DFT results

Formula; Space group; Functional; E_above_hull [meV per atom]; E_coh [eV per atom]; Electronic density of states at the Fermi level N(EF) [per eV per atom]; Band value of the electronic specific heat coefficient [mJ/(mol K²)]; D_calc [g/cm^3]
Ba1 Ga1 In1 Sr1; #38; DFT-r2SCAN; 71; 2.74; 0.70; 6.64; 4.72